monoclinic LiBC3 in No. 8 by DFT (r2SCAN) => unit cell volume 86.00 Å³, number of atoms in the cell 10
orthorhombic ScGe2 (scandium digermanide) in No. 63 by PET-OMat-S (machine-learned potential) => unit cell volume (12 atoms) 223.6 Å³